{"compound": "La3Gd5O12", "space_group": "I212121", "method": "r2SCAN", "CV,m at 50 K [J/(mol K)]": 82, "CV,m at 100 K [J/(mol K)]": 204, "CV,m at 200 K [J/(mol K)]": 358, "CV,m at 298 K [J/(mol K)]": 422, "CV,m at 600 K [J/(mol K)]": 478, "CV,m at 1000 K [J/(mol K)]": 490}
{"compound": "K3Ba2US6", "space_group": "C2/m", "method": "r2SCAN+rVV10", "phonon entropy Sph(50 K) [J/(mol K)]": 56, "phonon entropy Sph(100 K) [J/(mol K)]": 161, "phonon entropy Sph(200 K) [J/(mol K)]": 325, "phonon entropy Sph(298 K) [J/(mol K)]": 436, "phonon entropy Sph(600 K) [J/(mol K)]": 638, "phonon entropy Sph(1000 K) [J/(mol K)]": 791}